Calculated properties

formula; symmetry; system; theory; ε(+/0) − Ev [eV]; Ec − ε(+/0) [eV]; ε(0/-) − Ev [eV]; Ec − ε(0/-) [eV]
trigonal Sc2CF2; P-3m1; B-on-C substitution (BC); r²SCAN+rVV10 with HSE06 band edges; 0.53; 1.32; 1.09; 0.76